Computed values

At the r2SCAN level, In2Ti2O7 [C2/m, #12] shows a magnetic moment per formula unit of 0.00 μB.
At the r2SCAN level, YBe4Al8 [I4/mmm] shows a total spin moment of 0.00 μB per formula unit.
At the PBEsol level, La5ThTl2 [P4/mmm] shows a total magnetic moment of 0.00 μB per formula unit.
According to PBE, La3Fe13B2 [P6/mmm] has a net moment of 26.05 μB/formula unit.
According to PBE, EuBi2O4Cl [P4/mmm, #123] (remark: other calculations of this phase find no net moment) has a total magnetic moment of 6.0 μB/formula unit.
At the r2SCAN level, Hf2FePdCu2Al2 [P-4m2, #115] shows a total magnetic moment of 0.00 μB per formula unit.
According to r2SCAN, Li3SrMg4Pt2 [R-3m, #166] has a net magnetisation per formula unit of 0.00 μ_B.
According to r2SCAN, Bi2CuRhO6 [P21/c, #14] has a magnetic moment of 0.00 μB per formula unit.